First-principles data

formula & space group & functional & result \\
\hline
orthorhombic AsCuS & Imm2, #44 & DFT (r2SCAN) & volume of the conventional unit cell (12 atoms) 231.4 Å³ \\
orthorhombic NiSi$_3$Y$_2$ & C222$_1$, #20 & DFT (r2SCAN) & volume of the conventional unit cell (24 atoms) 440.9 Å³ \\
rhombohedral Bi$_7$Pt$_4$Sb & R3, #146 & PET-OMat-S (machine-learned potential) & volume of the conventional unit cell (hexagonal axes) 943.1 Å³; number of formula units Z 3 \\
cubic InNa$_2$Tl & F$\bar{4}$3m, #216 & PET-OMat-S (machine-learned potential) & volume of the conventional unit cell (16 atoms) 435.9 Å³ \\
tetragonal AlB$_2$Os$_5$V$_2$ & P4/mbm, #127 & DFT (PBE) & volume of the conventional unit cell 249.8 Å³; number of atoms in the cell 20 \\
rhombohedral Ba$_2$O$_6$SrTe & R$\bar{3}$, #148 & DFT (r2SCAN) & volume of the conventional unit cell (hexagonal axes, Z = 3) 476.4 Å³; volume per atom 15.88 Å³ \\
orthorhombic P$_2$Zr & Pnma, #62 & DFT (PBE) & volume of the conventional unit cell (12 atoms) 201.6 Å³ \\
tetragonal FeIr$_2$Rh & I$\bar{4}$m2, #119 & DFT (PBEsol) & volume of the conventional unit cell 106.4 Å³; number of atoms in the cell 8 \\